[r²SCAN+U and HSE06] NbV2O6 [P1] (remark: signs depend on the cell's orientation): piezoelectric charge constant (d31) = -3.3 pC/N, piezoelectric charge constant (d32) = 0.9 pC/N, piezoelectric charge constant (d33) = -1.5 pC/N, piezoelectric charge constant (d34) = -3.1 pC/N, piezoelectric charge constant (d35) = -2.6 pC/N, piezoelectric charge constant (d36) = 1.5 pC/N
[r²SCAN] type-II clathrate Ge [Fd-3m]: pressure derivative of the highest mode frequency = 5.0 cm-1/GPa, γ_i of the highest-frequency mode = 1.09, minimum phonon Gruneisen parameter with a low-frequency cutoff of 50 cm-1 = -0.3, B = 62 GPa [experimental value: Ge (diamond, Fd-3m): bulk modulus 74.9 GPa (0 K)]
[r²SCAN] CaRh2O4 [Pnma]: density = 6.79 g/cm³, formation energy with respect to competing phases = -45 meV per atom, cohesive energy (E_coh) = 5.12 eV atom⁻¹
[r²SCAN + spin-orbit coupling] LiZnN [F-43m] (remark: The undoped crystal's own electrons and holes change the coefficient by 10 μV/K or more up to 10¹⁸ per cm³ at 900 K, and the second set's often at heavier doping and lower temperature too. Those values hang on the gap, and on giving electrons and holes the same relaxation time. r2SCAN usually makes a gap too narrow. HSE06 gives these bands a gap of 1.90 eV): intrinsic carrier conc. (T = 600 K) = 1.4e+15 cm^-3, intrinsic carrier conc. (T = 900 K) = 8e+16 cm^-3